| Formula | Theory | Hole barrier from the first layer into the second [eV] | Calculated first layer's gap [eV] | Calculated second layer's gap [eV] |
|---|---|---|---|---|
| Y0.5Bi0.5Al0.5In0.5O3/CaSnO3 heterostructure on SrTiO3(001) | a dielectric-dependent hybrid+SOC | 1.676 | 4.231 | 5.189 |